Calculated properties

Calculations on CaMnFeSi2 (I-4m2) with r2SCAN yield a 3d orbital population per Mn atom (occupied states) of 5.8, an occupied Mn 3d band centre relative to EF of -2.50 eV, a 3d orbital population per Fe atom (occupied states) of 6.8, an occupied Fe 3d band centre relative to EF of -2.36 eV, a 3p orbital population per Si atom (occupied states) of 3.5 and an occupied Si 3p band centre relative to EF of -2.98 eV.
Calculations on Pb2HgSnBr8 (P2/m) with r²SCAN+rVV10 yield a 6s orbital population per Pb atom (occupied states) of 2.0, an occupied Pb 6s band center relative to the valence band maximum of -7.05 eV, a 6p orbital population per Pb atom (occupied states) of 1.4, a 5d orbital population per Hg atom (occupied states) of 10, an occupied Hg 5d band center relative to the valence band maximum of -6.37 eV and a 5s orbital population per Sn atom (occupied states) of 2.0.
With r²SCAN+U, we obtain for ZnFeP2O7 (P21/c) a 3d orbital population per Zn atom (occupied states) of 10, an occupied Zn 3d band center relative to the valence band maximum of -5.61 eV, a 3d orbital population per Fe atom (occupied states) of 6.1, an occupied Fe 3d band center relative to the valence band maximum of -3.30 eV, a 3p orbital population per P atom (occupied states) of 1.0 and an occupied P 3p band center relative to the valence band maximum of -6.91 eV.
Calculations on Eu6ReO12 (R-3) with r2SCAN yield a 2p orbital population per O atom (occupied states) of 4.8 and an occupied O 2p band centre relative to EF of -3.47 eV.
With r2SCAN, we obtain for LaMnNi2 (R-3m) a 5d orbital population per La atom (occupied states) of 2.4, an occupied La 5d band centre relative to EF of -2.24 eV, a 4f orbital population per La atom (occupied states) of 0.2, an occupied La 4f band centre relative to EF of -1.75 eV, a 3d orbital population per Mn atom (occupied states) of 5.5 and an occupied Mn 3d band centre relative to EF of -3.05 eV.
Calculations on BaMg6Zn3 (P21/m) with r2SCAN yield a 5p orbital population per Ba atom (occupied states) of 6.0, an occupied Ba 5p band centre relative to EF of -13.86 eV, a 3d orbital population per Zn atom (occupied states) of 10 and an occupied Zn 3d band centre relative to EF of -7.45 eV.
With r2SCAN, we obtain for Hf2FeGa (P4/mmm) a 4p orbital population per Ga atom (occupied states) of 2.4 and an occupied Ga 4p band centre relative to EF of -3.09 eV.
Calculations on Y2Ir2Ga3 (C2/m) with r2SCAN yield a 4p orbital population per Ga atom (occupied states) of 2.2 and an occupied Ga 4p band centre relative to EF of -3.42 eV.
Calculations on Hf2Pt9In (P4/mmm) with r2SCAN yield a 5p orbital population per In atom (occupied states) of 2.1 and an occupied In 5p band centre relative to EF of -4.75 eV.
Calculations on Ag3IBr2 (Imm2) with r²SCAN+rVV10 yield a 4d orbital population per Ag atom (occupied states) of 9.9, an occupied Ag 4d band center relative to the valence band maximum of -2.69 eV, a 5p orbital population per I atom (occupied states) of 5.4, an occupied I 5p band center relative to the valence band maximum of -2.53 eV, a 4p orbital population per Br atom (occupied states) of 5.6 and an occupied Br 4p band center relative to the valence band maximum of -3.09 eV.
Calculations on K2MgWO2(PO4)2 (P41212) with r2SCAN yield a 3p orbital population per K atom (occupied states) of 6.0, an occupied K 3p band center relative to the valence band maximum of -11.16 eV, a 5d orbital population per W atom (occupied states) of 3.1, an occupied W 5d band center relative to the valence band maximum of -4.30 eV, a 3p orbital population per P atom (occupied states) of 1.0 and an occupied P 3p band center relative to the valence band maximum of -4.74 eV.
With r2SCAN, we obtain for Zr2IrSi2 (P4/mbm) a 4d orbital population per Zr atom (occupied states) of 3.1, an occupied Zr 4d band centre relative to EF of -2.67 eV, a 5d orbital population per Ir atom (occupied states) of 8.0, an occupied Ir 5d band centre relative to EF of -3.54 eV, a 3p orbital population per Si atom (occupied states) of 2.9 and an occupied Si 3p band centre relative to EF of -4.13 eV.
Calculations on Ta2NiTe5 (Cmcm) with r²SCAN+rVV10 yield a 3d orbital population per Ni atom (occupied states) of 8.9, an occupied Ni 3d band centre relative to EF of -2.12 eV, a 5d orbital population per Ta atom (occupied states) of 4.0, an occupied Ta 5d band centre relative to EF of -2.89 eV, a 5s orbital population per Te atom (occupied states) of 1.8 and an occupied Te 5s band centre relative to EF of -11.57 eV.
With r2SCAN, we obtain for RbCdHfF7 (Cmcm) a 2p orbital population per F atom (occupied states) of 5.7 and an occupied F 2p band center relative to the valence band maximum of -1.89 eV.
With r2SCAN, we obtain for ScMg2Ni (I4/mmm) a 3d orbital population per Sc atom (occupied states) of 2.2, an occupied Sc 3d band centre relative to EF of -1.74 eV, a 3d orbital population per Ni atom (occupied states) of 9.0 and an occupied Ni 3d band centre relative to EF of -1.96 eV.
Calculations on Ta4MoIr5 (P4/mmm) with r2SCAN yield a 5d orbital population per Ta atom (occupied states) of 3.9, an occupied Ta 5d band centre relative to EF of -2.91 eV, a 4d orbital population per Mo atom (occupied states) of 5.2, an occupied Mo 4d band centre relative to EF of -2.96 eV, a 5d orbital population per Ir atom (occupied states) of 7.9 and an occupied Ir 5d band centre relative to EF of -3.40 eV.
With r2SCAN, we obtain for MoPd5Au2 (I4/mmm) a 4d orbital population per Mo atom (occupied states) of 5.0, an occupied Mo 4d band centre relative to EF of -2.99 eV, a 4d orbital population per Pd atom (occupied states) of 9.3, an occupied Pd 4d band centre relative to EF of -3.07 eV, a 5d orbital population per Au atom (occupied states) of 9.7 and an occupied Au 5d band centre relative to EF of -4.18 eV.
Calculations on CaMnO3 (P6322) with r²SCAN+U yield a 3d orbital population per Mn atom (occupied states) of 4.8, an occupied Mn 3d band center relative to the valence band maximum of -3.52 eV, a 2p orbital population per O atom (occupied states) of 5.1 and an occupied O 2p band center relative to the valence band maximum of -2.14 eV.
With r2SCAN, we obtain for MgPd8Ga2 (C2/m) a 4d orbital population per Pd atom (occupied states) of 9.4, an occupied Pd 4d band centre relative to EF of -2.75 eV, a 4s orbital population per Ga atom (occupied states) of 1.1, an occupied Ga 4s band centre relative to EF of -7.17 eV, a 4p orbital population per Ga atom (occupied states) of 2.0 and an occupied Ga 4p band centre relative to EF of -3.95 eV.
With r2SCAN, we obtain for Ti2Ni9Ga (P4/mmm) a 4p orbital population per Ga atom (occupied states) of 2.6 and an occupied Ga 4p band centre relative to EF of -4.34 eV.
With r2SCAN, we obtain for La2CoGe3 (Fmmm) a 5d orbital population per La atom (occupied states) of 2.1, an occupied La 5d band centre relative to EF of -2.30 eV, a 4f orbital population per La atom (occupied states) of 0.2, an occupied La 4f band centre relative to EF of -1.59 eV, a 3d orbital population per Co atom (occupied states) of 7.8 and an occupied Co 3d band centre relative to EF of -1.95 eV.
With r²SCAN+rVV10, we obtain for Tl2Pb3UTe6 (C2/m) a 6s orbital population per Tl atom (occupied states) of 1.9, an occupied Tl 6s band center relative to the valence band maximum of -4.61 eV, a 6p orbital population per Tl atom (occupied states) of 1.2, a 6s orbital population per Pb atom (occupied states) of 1.9, an occupied Pb 6s band center relative to the valence band maximum of -7.64 eV and a 6p orbital population per Pb atom (occupied states) of 1.7.
Calculations on ZrSnGe (Cmcm) with r2SCAN yield a 4d orbital population per Zr atom (occupied states) of 3.2, an occupied Zr 4d band centre relative to EF of -2.61 eV, a 5s orbital population per Sn atom (occupied states) of 1.3, an occupied Sn 5s band centre relative to EF of -8.24 eV, a 5p orbital population per Sn atom (occupied states) of 2.7 and an occupied Sn 5p band centre relative to EF of -4.03 eV.
Calculations on ordered In0.1875Ga0.75Al0.0625 (P4/mmm) with r2SCAN yield a 4p orbital population per Ga atom (occupied states) of 1.8, an occupied Ga 4p band centre relative to EF of -4.05 eV, a 3p orbital population per Al atom (occupied states) of 1.8 and an occupied Al 3p band centre relative to EF of -4.95 eV.